BiZrO4 [P-1] was studied in r²SCAN, where its minimum zirconium–oxygen bond distance d_min equals 2.05 Å and its minimum bismuth–oxygen bond distance d_min equals 2.07 Å. Within r2SCAN+rVV10, C₁₂H₁₂CuN₂O₂S [P1̄] is found to have a minimum hydrogen–carbon bond distance d_min of 1.08 Å, a minimum nitrogen–carbon bond distance d_min of 1.18 Å, a minimum carbon–oxygen bond distance d_min of 1.35 Å, a shortest C–C distance of 1.37 Å, a minimum carbon–sulfur bond distance d_min of 1.62 Å and a minimum nitrogen–copper bond distance d_min of 1.91 Å. Y₃Mg₃IrCuGa [P6̄] was studied in r²SCAN, where its minimum magnesium–copper bond distance d_min equals 2.69 Å, its minimum yttrium–iridium bond distance d_min equals 2.90 Å and its minimum magnesium–gallium bond distance d_min equals 2.91 Å. Sc₄GeTe₂S [P2/m] was studied in r²SCAN, where its minimum scandium–germanium bond distance d_min equals 2.66 Å, its minimum scandium–sulfur bond distance d_min equals 2.66 Å and its minimum scandium–tellurium bond distance d_min equals 2.96 Å. Within r²SCAN, Ba₃RhAg [P2₁/m] is found to have a minimum barium–rhodium bond distance d_min of 2.71 Å and a minimum barium–silver bond distance d_min of 3.48 Å. Sr2Pt4Zn3Ge [P-4m2] was studied in r²SCAN, where its minimum platinum–germanium bond distance d_min equals 2.52 Å, its minimum platinum–zinc bond distance d_min equals 2.52 Å and its minimum strontium–zinc bond distance d_min equals 3.30 Å. Within r²SCAN, MnPt6Ag [P4/mmm] is found to have a minimum manganese–platinum bond distance d_min of 2.75 Å, a shortest Pt–Pt distance of 2.75 Å and a minimum platinum–silver bond distance d_min of 2.78 Å. HfPd₄Al₃ [R3̄m] was studied in r²SCAN, where its minimum palladium–aluminum bond distance d_min equals 2.58 Å and its minimum hafnium–palladium bond distance d_min equals 2.76 Å. Within r²SCAN, Mg₇Pd₂Ag [P3m1] is found to have a minimum magnesium–palladium bond distance d_min of 2.58 Å, a minimum magnesium–silver bond distance d_min of 2.71 Å and a shortest Mg–Mg distance of 2.84 Å. CrCo₂Pd₆ [Fmmm] was studied in r²SCAN, where its minimum cobalt–palladium bond distance d_min equals 2.60 Å and its minimum chromium–palladium bond distance d_min equals 2.64 Å. Na₃Pu₃SbSe₈ [R3̄m] was studied in r2SCAN+rVV10, where its minimum antimony–selenium bond distance d_min equals 2.85 Å, its minimum plutonium–selenium bond distance d_min equals 2.88 Å and its minimum sodium–selenium bond distance d_min equals 2.99 Å. SnPo [R3m] was studied in r2SCAN+rVV10, where its minimum tin–polonium bond distance d_min equals 3.12 Å. Within r2SCAN+rVV10, C₁₉H₁₃N [C2/c] is found to have a minimum carbon–hydrogen bond distance d_min of 1.08 Å, a minimum carbon–nitrogen bond distance d_min of 1.34 Å and a shortest C–C distance of 1.37 Å. Within r²SCAN, monoclinic silver dimolybdate is found to have a minimum molybdenum–oxygen bond distance d_min of 1.74 Å and a minimum silver–oxygen bond distance d_min of 2.30 Å. Cs₅Np₂F₁₂ [C2/m] was studied in r²SCAN, where its minimum neptunium–fluorine bond distance d_min equals 2.28 Å and its minimum cesium–fluorine bond distance d_min equals 2.78 Å. In₂TaF₈ [P1̄] was studied in r2SCAN+rVV10, where its minimum tantalum–fluorine bond distance d_min equals 1.90 Å and its minimum indium–fluorine bond distance d_min equals 2.21 Å.